Calculations on Hf6ScN8 (Fm-3m) with isotropic Eliashberg theory in r2SCAN yield a r2SCAN-based critical temperature within the isotropic Migdal–Eliashberg formalism of 0.6 K.